First-principles data

[TM] AlIrCo4 intermetallic (space group No. 216) (remark: another spin order may be lower): net moment per formula unit = 7.00 μB
[r2SCAN] neptunium manganese silicide NpMn2Si2 (space group No. 139): total magnetic moment = 0.00 μB/formula unit
[LDA] TaVCrCo (space group I4/mmm): net magnetic moment = 0.00 μB/formula unit
[HSE06] GaAlB2O6 (space group No. 148): total magnetic moment = 0.00 μB per formula unit
[r2SCAN+U+rVV10] cobalt titanium oxide Co2TiO4 (space group No. 160): total spin moment per formula unit = 3.00 μB
[r2SCAN] Na2AmCO7P (space group No. 11): magnetic moment = 6.0 μB/formula unit
[MGGAC] Mn2PtPdNi2 intermetallic (space group No. 123) (remark: another spin order may be lower): total magnetic moment per formula unit = 10.06 μB
[r2SCAN] Hg16Cd15TcO16Se16 (space group P1): total magnetic moment per formula unit = 2.00 μB
[r2SCAN] Na3AsS4 (space group No. 114): total spin moment = 0.00 μB per formula unit
[PBE] cadmium thiogallate (Ga2CdS4): total magnetization per formula unit = 0.00 μ_B
[HSE12s] MoGeO4 (space group No. 109): total magnetic moment = 2.00 μB/formula unit
[PBEsol] Th2Tc3Ga (space group R-3m): total spin moment = 0.00 μB/formula unit
[r2SCAN+U+rVV10] strontium chromium oxide Sr2CrO3 (space group No. 71): total spin moment = 0.00 μB/formula unit
[r2SCAN] NaSbSe2 (space group No. 43): magnetic moment = 0.00 μB per formula unit
[r2SCAN] aluminum tin oxide Al2Sn4O7 (space group No. 164): magnetic moment per formula unit = 0.00 μB
[HSEsol] barium arsenide Ba4As3 (space group No. 220): M_tot = 0.62 μB per formula unit